Simulation summary

Sr2FeRuO4 (space group I4/mmm)
functional: r2SCAN
net magnetic moment: 0.00 μB per formula unit

Sr4Sc7HfZr4AsS23 (space group P1)
functional: r2SCAN+rVV10
total spin moment per formula unit: 0.00 μB

AlTi2Se4 (space group Fd-3m)
functional: r2SCAN+rVV10
total magnetic moment: 0.00 μB per formula unit

Nd3Ni3Sb4 (space group I-43d)
functional: r2SCAN
remark: 4f moments left out
magnetic moment per formula unit: 0.00 μB

MnCoAs3 (space group Cmmm)
functional: optPBE-vdW
remark: another spin order may be lower
magnetic moment: 2.90 μB/formula unit

Mn3FeSi4 (space group R3)
functional: r2SCAN
magnetic moment: 7.23 μB/formula unit

MgTi2Cu3 (space group P4/mmm)
functional: SOGGA
remark: another spin order may be lower
total magnetic moment: 1.18 μB/formula unit

Sc6Rh16Si7 (space group Fm-3m)
functional: r2SCAN
net magnetic moment: 0.00 μB/formula unit